Calculated properties

tetragonal Ba-Sr-Mg-Ag compound BaSr5Mg2Ag4 in I4/mmm by r2SCAN => unit-cell volume 784.6 Å³, number of formula units Z 2
hexagonal ordered Ba0.5Sr0.5MnO3 in P-6m2 by r²SCAN+U => unit-cell volume (10 atoms) 130.7 Å³
orthorhombic barium calcium manganese oxide (BaCaMn2O6) in C222_1 by r²SCAN+U => volume of the unit cell 478.4 Å³, number of formula units Z 4
orthorhombic lutetium osmium beryllium carbide (LuOs2BeC) in Cmcm by r2SCAN => unit-cell volume 275.2 Å³, number of formula units Z 4, volume per atom 13.76 Å³
hexagonal La-Rh-Ga compound LaRh2Ga9 in P6/mmm by r2SCAN => cell volume V (Z = 1) 217.9 Å³
orthorhombic strontium calcium iron arsenide (SrCaFe4As4) in Cmmm by PBE => unit-cell volume 352.0 Å³, number of formula units Z 2
tetragonal mercury cadmium telluride (HgCd4Te5) in I-4 by r²SCAN+rVV10 => unit-cell volume 692.6 Å³, number of formula units Z 2
KLi4Zn3F12 in Im-3 by r2SCAN => volume of the conventional unit cell 415.6 Å³, number of formula units Z 2, volume per atom 10.39 Å³
ZnMg5Se4Te2 in P3m1 by PBEsol => unit-cell volume 332.4 Å³, number of atoms in the cell 12, volume per atom 27.70 Å³
hexagonal potassium lutetium sulfide (KLuS2) in P6_3/mmc by CHGNet 0.3.0 (machine-learned potential) => volume of the unit cell 201.8 Å³, number of formula units Z 2
Mg2CdWN4 in Pmn21 by r2SCAN => conventional cell volume (Z = 2) 218.2 Å³
Sr2CaS3 in P-3m1 by HSE06 => unit cell volume (6 atoms) 155.9 Å³
tetragonal Sr-Ca-Cd compound SrCaCd in P4/nmm by r²SCAN+rVV10 => unit cell volume 214.9 Å³, number of atoms in the cell 6, volume per atom 35.82 Å³
tetragonal Al-Pt compound AlPt in P4/mmm by r²SCAN-L => unit cell volume 29.13 Å³, number of atoms in the cell 2
monoclinic Al1 Ga1 N1 Sb1 in P2/m by PET-OMAD-S (machine-learned potential) => cell volume V (8 atoms) 167.8 Å³
FrCdCl3 in Pm-3m by r2SCAN => volume of the conventional unit cell 147.6 Å³, number of formula units Z 1
SrPd2Zn2 in I4/mmm by r²SCAN+rVV10 => cell volume (10 atoms) 191.4 Å³
tetragonal F1 H1 Sr1 in P4/nmm by PBEsol+D3 => volume of the conventional unit cell 94.98 Å³, number of atoms in the cell 6
tetragonal Pd-Pt-Zn-Cd compound Pd3PtZnCd in I4/mmm by PET-OMat-S (machine-learned potential) => volume of the unit cell (24 atoms) 379.2 Å³
hexagonal scandium vanadium boride (ScVB4) in P6/mmm by OFR2 => conventional cell volume (Z = 1) 52.62 Å³
triclinic ordered Hg0.5Cd0.5Se0.5Te0.25S0.25 in P1 by HISS => conventional cell volume (8 atoms) 233.3 Å³
tetragonal Ir-Co-Ni compound Ir3Co4Ni in P4mm by r2SCAN (remark: doubtful) => cell volume V (8 atoms) 98.86 Å³
zinc-blende AlP in F-43m by r2SCAN => unit cell volume (8 atoms) 164.2 Å³
NiMn2Cl6 in Pnnm by r²SCAN+U+rVV10 => unit-cell volume (18 atoms) 377.3 Å³
rhombohedral sodium copper sulfide (NaCu4S3) in R-3m by r2SCAN => unit cell volume (hexagonal axes) 383.3 Å³, number of formula units Z 3
ZrO2 in Pbcn by r2SCAN => unit cell volume 149.3 Å³, number of atoms in the cell 12
beta-HfNBr by LDA => volume of the conventional unit cell (hexagonal axes, 18 atoms) 316.5 Å³
Au6InSn3 in Cmc21 by PET-OMat-S (machine-learned potential) => volume of the unit cell (Z = 4) 876.5 Å³
monoclinic Ge1 Si1 W1 in Cm by PBEsol => volume of the conventional unit cell (Z = 6) 255.0 Å³, volume per atom 14.17 Å³
monoclinic Ge3 O8 Si1 in C2/m by PBEsol => unit cell volume 218.0 Å³, number of formula units Z 2, volume per atom 9.085 Å³
AuSeH in P-1 by r²SCAN+D3(BJ) => unit cell volume 126.0 Å³, number of atoms in the cell 6
rhombohedral Nb-Ru compound Nb4Ru in R-3m by LDA => volume of the conventional unit cell (hexagonal axes) 242.0 Å³, number of formula units Z 3, volume per atom 16.13 Å³